formula	space group	system	theory	remark	result
tetragonal CuGa8	I4/mmm, No. 139	-	r2SCAN meta-GGA	-	real part ε1 of the complex permittivity for 633 nm light -58; dielectric loss factor ε″ at 633 nm wavelength 21
monoclinic C16H14N2O4S	P21, No. 4	-	r²SCAN+rVV10	-	formation energy relative to the convex hull 250 meV/atom; cohesive energy per atom 5.06 eV atom⁻¹; crystallographic density Dx 1.52 g/cc
SbO(PO4)	C2/c	at 600 K	r2SCAN meta-GGA	-	lattice contribution to the thermal conductivity 3.0 W/(m K); isotope-pure lattice thermal conductivity (LTC) 3.0 W/(m K); lattice thermal conductivity at a grain size of 100 nm 2.6 W/(m K); thermal diffusivity α (lattice only) 1.0 mm²/s; constant-volume heat capacity 2.87 MJ/(m³ K); heat-capacity-weighted anharmonic phonon linewidth as a percentage of frequency 4.0
trigonal Na2LiMnH6	P-3m1, No. 164	-	RPA@PBEsol	doubtful: it includes the strain energy of another functional's geometry	ΔHf -0.17 eV atom⁻¹
HI	C2/c	-	r²SCAN+rVV10	-	average H vibrational frequency ωav 892 1/cm; average I vibrational frequency ωav 50 1/cm
triclinic Sr4Ca4Mg3Ag	P1, No. 1	under 2 GPa	PET-OMAD-S (machine-learned potential)	doubtful: the cells may differ in a second way, such as a distortion that only some of them made, so their differences needn't come from the stated change	volume 33.3 Å3/atom
hexagonal Y2Co7B3	P6/mmm, No. 191	-	r2SCAN meta-GGA	-	formation energy relative to the convex hull 44 meV/atom; cohesive energy per atom 5.30 eV atom⁻¹; crystallographic density Dx 7.48 g/cc
monoclinic Y2ZrTe4	C2/m, No. 12	-	r²SCAN+rVV10	-	Y 4d partial density of states at the Fermi level per eV per Y atom 0.23; Zr 4d partial density of states at the Fermi level per eV per Zr atom 0.61; Te 5s partial density of states at the Fermi level per eV per Te atom 0.001; Te 5p partial density of states at the Fermi level per eV per Te atom 0.037
rhombohedral NiBr3	R-3, No. 148	-	HSE06 hybrid DFT	-	calculated VBM–CBM gap 0.00 eV
tetragonal Pb4MgSeTe4	I4/mmm, No. 139	-	SCAN+rVV10	-	calculated VBM–CBM gap 0.98 eV
tetragonal CrRh2Sn	I4/mmm, No. 139	neutral Cr-site vacancy, cell size N_atoms = 32	DFT (PBEsol)	doubtful: the average over energy may be far from the value at the Fermi level itself, and can even change the other way	density of electronic states g(E) within roughly 0.4 eV on either side of the Fermi level 0.693 states/eV per atom
orthorhombic AgSnGeS4	Imma, No. 74	-	r2SCAN meta-GGA	-	real part ε1 of the complex permittivity for 633 nm light 9.1; dielectric loss factor ε″ at 633 nm wavelength 3.1
rhombohedral Ca4PdO6	R-3c, No. 167	-	WC	doubtful: it includes the strain energy of another functional's geometry	ΔHf -2.38 eV atom⁻¹
trigonal PbAs2O6	P-31m, No. 162	electron transport	HSE06 + spin-orbit coupling	-	Seebeck coefficient α for a doping density of 1e+18/cm³ at 600 K -456 μV/K; Seebeck coefficient α for a doping density of 1e+19/cm³ at 600 K -262 μV/K; Seebeck coefficient α for a doping density of 1e+20/cm³ at 600 K -100 μV/K
tetragonal Rb2AuNpO6	I4/mmm, No. 139	-	r²SCAN shifted to the HSE06 gap	-	ordinary refractive index at 589 nm 2.74; refractive index at 589 nm for light polarized along c 2.00
tetragonal Sc2Ti2SbAs	I4mm, No. 107	-	r2SCAN meta-GGA	-	volume 19.5 Å3/atom
triclinic C15H12N4	P-1, No. 2	-	r²SCAN+rVV10	-	C44 6.6 GPa; C55 4.0 GPa; C66 2.1 GPa; C14 1.5 GPa; C15 1.2 GPa; C16 2.0 GPa
monoclinic K6OI2Cl2	C2/m, No. 12	-	r²SCAN+rVV10	-	electron density-of-states effective mass 0.51 m₀; CB effective density of states at 300 K 9.2e+18 per cm³; ΔE to next CB 1.68 eV; density of states effective mass of holes 33 m₀; valence-band effective DOS at 300 K 4.8e+21 per cm³; VB1–VB2 splitting 0.02 eV
cubic diamond (carbon)	-	substitutional Mg neighboring substitutional Be	r2SCAN meta-GGA	-	binding energy ((Be_C–Mg_C)^+ from Be_C^0 + Mg_C^+, positive = bound) 5.42 eV; binding energy ((Be_C–Mg_C)^0 from Be_C^- + Mg_C^+, positive = bound) 6.05 eV; binding energy ((Be_C–Mg_C)^- from Be_C^- + Mg_C^0, positive = bound) 5.11 eV; binding energy ((Be_C–Mg_C)^2- from Be_C^- + Mg_C^-, positive = bound) 4.06 eV
orthorhombic BaCa2O3	Immm, No. 71	with the lattice vectors of BaSr2O3	MACE-MPA-0 (machine-learned potential)	-	lowest zone-center optical phonon frequency (negative if imaginary) -141.0 1/cm
tetragonal Zr2CrIr2CuAl2	P-4m2, No. 115	-	r2SCAN meta-GGA	-	net spin moment 0.38 Bohr magnetons per atom
monoclinic ScTi2Se4	C2/m, No. 12	-	r2SCAN meta-GGA	-	N(EF) 0.31 per eV per atom
monoclinic AgHgBi2As2	Pm, No. 6	-	optPBE-vdW	-	volume 27.5 Å3/atom
orthorhombic HfCoGe	Pnma, No. 62	-	r2SCAN meta-GGA	-	net spin moment 0.31 Bohr magnetons per atom